Simulation summary

Formula & Space group & Functional & Volume [Å³ per atom] \\
\hline
Cs3Tb3PuS8 & R-3m & r2SCAN+rVV10 & 30.6 \\